{"formula": "MgHgZn2Te4", "sg": "I-42m", "xc": "r2SCAN+rVV10", "unit-cell volume (16 atoms) [Å³]": 495.2}
{"formula": "TaW2N3", "sg": "P-6m2", "xc": "LDA", "unit-cell volume (Z = 1) [Å³]": 60.86, "volume per atom [Å³]": 10.14}
{"formula": "BeZnSnPbBi4", "sg": "I-4", "xc": "HSE06", "unit cell volume [Å³]": 531.6, "number of formula units Z": 2}
{"formula": "ScPtGa", "sg": "P-6m2", "xc": "HSEsol+SOC", "unit-cell volume [Å³]": 49.67, "number of formula units Z": 1, "volume per atom [Å³]": 16.56}
{"formula": "SiP2", "sg": "P-421m", "xc": "HSE06", "unit cell volume [Å³]": 128.0, "number of atoms in the cell": 6}
{"formula": "Pb2Sn4CdHgTe8", "sg": "Fmmm", "xc": "PBEsol", "volume of the unit cell (64 atoms) [Å³]": 1960}
{"formula": "ordered ZrSi0.5Ge0.5", "sg": "Pmmm", "xc": "PBE", "unit cell volume (4 atoms) [Å³]": 75.53, "volume per atom [Å³]": 18.88}
{"formula": "Pb3Si2C3", "sg": "Fmm2", "xc": "HSE06", "conventional cell volume [Å³]": 623.1, "number of atoms in the cell": 32}
{"formula": "Au3Ag4In5", "sg": "Cm", "xc": "PBE", "unit cell volume [Å³]": 505.7, "number of formula units Z": 2, "volume per atom [Å³]": 21.07}
{"formula": "GdMgScO4", "sg": "Pnma", "xc": "r2SCAN", "volume of the unit cell (28 atoms) [Å³]": 322.8}
{"formula": "HfTiSe4", "sg": "P-4m2", "xc": "r2SCAN", "unit cell volume (6 atoms) [Å³]": 135.8}
{"formula": "MgCu3Zn2", "sg": "P63/mmc", "xc": "r2SCAN", "volume of the conventional unit cell [Å³]": 163.2, "number of atoms in the cell": 12, "volume per atom [Å³]": 13.60}
{"formula": "TiVW6", "sg": "P4/mmm", "xc": "r2SCAN+SOC", "unit-cell volume (8 atoms) [Å³]": 123.9}
{"formula": "ScGaO3", "sg": "C2/m", "xc": "MACE-MPA-0 (machine-learned potential)", "volume of the conventional unit cell (20 atoms) [Å³]": 227.0}
{"formula": "SrHfSb2S2", "sg": "P4mm", "xc": "PET-MAD-S 1.6 (machine-learned potential)", "unit-cell volume (Z = 1) [Å³]": 145.2}
{"formula": "Nb2C", "sg": "Pnma", "xc": "PBE0", "cell volume [Å³]": 166.1, "number of atoms in the cell": 12}
{"formula": "RbKZnGe", "sg": "Amm2", "xc": "vdW-DF2", "unit-cell volume [Å³]": 576.0, "number of formula units Z": 4}
{"formula": "Cs2Co2O5", "sg": "Pmma", "xc": "r2SCAN+U", "unit cell volume [Å³]": 346.0, "number of formula units Z": 2}
{"formula": "cesium sodium yttrium chloride", "sg": "Fm-3m", "xc": "PET-OMat-S (machine-learned potential)", "unit cell volume [Å³]": 1296, "number of formula units Z": 4}
{"formula": "LaPd2Al", "sg": "R-3m", "xc": "LDA", "unit cell volume (hexagonal axes, Z = 3) [Å³]": 237.0}
{"formula": "BeB2Se4", "sg": "Pc", "xc": "r2SCAN", "unit-cell volume (14 atoms) [Å³]": 240.8, "volume per atom [Å³]": 17.20}
{"formula": "rock-salt tin monoselenide", "sg": "Fm-3m", "xc": "LDA", "conventional cell volume (Z = 4) [Å³]": 204.7, "volume per atom [Å³]": 25.58}
{"formula": "Pt8Si3", "sg": "Pm-3m", "xc": "r2SCAN", "unit cell volume [Å³]": 174.5, "number of formula units Z": 1, "volume per atom [Å³]": 15.86}
{"formula": "C6H5FN2", "sg": "P-1", "xc": "PET-MAD-S 1.6+D3(BJ) (machine-learned potential)", "unit cell volume [Å³]": 281.0, "number of atoms in the cell": 28}